DFT results

According to r²SCAN, Ni2CoFe (space group I4/mmm) has a reflectance (450 nm) of 61 %, a reflectance (550 nm) of 65 %, a reflectance (633 nm) of 63 % and a reflectance (650 nm) of 63 %.
According to r2SCAN+rVV10, I41md TaAs(001) on I4/mmm VNi3(001) has a contact potential of -0.23 eV.
According to HSE06+SOC, p-type carriers in CdSiAsP (space group Cc) has a Seebeck coefficient at 900 K (doping 1e+18 per cm³) of 668 μV/K, a Seebeck coefficient at 900 K (doping 1e+19 per cm³) of 472 μV/K, a Seebeck coefficient at 900 K (doping 1e+20 per cm³) of 291 μV/K and a Seebeck coefficient at 900 K (doping 1e+21 per cm³) of 145 μV/K.
At the r2SCAN+rVV10 level, K5SbO4Br2 (space group Amm2) shows a mean electron mass of 0.58 electron masses.